NaInSe<sub>2</sub> (R-3m); r²SCAN; hull distance 0.0 meV per atom; cohesive energy per atom 3.14 eV/atom; ρ<sub>calc</sub> 5.10 g/cc
Pb4SbSe2Br (I4/mmm); HISS; average volume per atom 31.1 Å3/atom
CaPd<sub>2</sub>Au<sub>10</sub> (Fmmm); r²SCAN; electric field gradient V<sub>zz</sub> at Ca 1.10 ×10²¹ V/m²; η of the EFG at Ca 0.91; magnitude of e²qQ/h at the Ca site 1.09 MHz; highest Ca NQR frequency 0.212 MHz; electric field gradient V<sub>zz</sub> at Pd -5.43 ×10²¹ V/m²; η of the EFG at Pd 0.49
Fe<sub>2</sub>CoB<sub>2</sub> (P4/mbm); r²SCAN; density of states at the Fermi level 0.51 per eV per atom
CsScMo2O8 (P-3m1), interstitial O; HSE; double donor level (2+/1+) above E<sub>v</sub> 0.59 eV; double donor level (2+/1+) below E<sub>c</sub> 4.61 eV; donor level (1+/0) above E<sub>v</sub> 1.57 eV; donor level (1+/0) below E<sub>c</sub> 3.63 eV; acceptor level (0/1−) above E<sub>v</sub> 3.66 eV; acceptor level (0/1−) below E<sub>c</sub> 1.54 eV
Rb<sub>2</sub>CuV<sub>2</sub>O<sub>4</sub>(PO<sub>4</sub>)<sub>2</sub> (P2<sub>1</sub>/c); r²SCAN; effective DOS N<sub>v</sub> (T = 300 K) 4.3e+20 cm^-3; VB1–VB2 splitting in the spin channel of the VBM 0.00 eV; absolute energy difference between the majority- and minority-spin VBMs 0.34 eV
BaV<sub>3</sub>O<sub>8</sub> (P2<sub>1</sub>/m); r2SCAN+U; modulus of rigidity (G) 32.9 GPa; elastic modulus 86 GPa
ordered MnP<sub>0.25</sub>As<sub>0.75</sub> (Pm), uniaxial strain ∥ [001]: +3.6%; GGA-PBEsol; largest P–ligand distance in the first coordination shell 2.514 Å; mean ε<sub>trans</sub> -1.093 %
Ni3Ru2Ir4 (C2/m); r²SCAN; C<sub>abs</sub>/V of a small sphere in water (400–700 nm) 6.7 μm²/μm³; C<sub>abs</sub>/V of a small sphere in water (700–1350 nm) 1.9 μm²/μm³
a-Si-Zr-B-O-N (cation ratio Si:Zr:B = 70:21:9, N/(N+O) = 0.16); r2SCAN+rVV10 (remark: a learned potential made the glass); harmonic c<sub>V</sub> at 500 K 0.818 J/(g K); harmonic c<sub>V</sub> at 600 K 0.870 J/(g K)
KLiNpCl<sub>5</sub> (C2/c); r2SCAN+rVV10; ΔH<sub>f</sub> -2.31 eV/atom
PbTi<sub>2</sub>O<sub>6</sub> (C2/m), neutral point defect V<sub>Ti</sub>, Ti-rich growth conditions; r²SCAN; energy of formation 13.49 eV